DFT results

1. monoclinic Ge₃C₅ [Cm, no. 8]: GGA-PBEsol me* 0.45 m0
2. rhombohedral Mg₃Li₂GeSi [R3m, no. 160]: r²SCAN me* 0.30 m0
3. SrPtBr6 [C2/c]: r²SCAN+rVV10 me* 1.50 m0
4. monoclinic TlRbGeOS₂ [C2/m, no. 12]: r²SCAN+rVV10 me* 1.00 m0